First-principles data

Compound & Space group & System & Functional & Mean lattice thermal conductivity at 300 K by the Boltzmann equation in a learned potential [W/(m K)] & Mean lattice thermal conductivity with one isotope of each element at 300 K by the Boltzmann equation in a learned potential [W/(m K)] & Mean width of the phonons, as a share of their frequency, at 300 K by the Boltzmann equation in a learned potential [%] & Share of the lattice thermal conductivity that is tunnelling between modes at 300 K by the Boltzmann equation in a learned potential [%] & Share of the heat-carrying phonons' scattering that is by four-phonon collisions at 300 K by the Boltzmann equation in a learned potential [%] & Free path beyond which half of the heat is carried at 300 K by the Boltzmann equation in a learned potential [nm] \\
\hline
Ca2Sc2Hf5Ni6Sn5Bi2Te2 & I-4m2 & temperature: 300 & Boltzmann equation in PET-MAD, on a structure that the potential relaxed and DFT didn't & 6.04 & 6.38 & 1.10 & 2.94 & 5.3 & 33.1 \\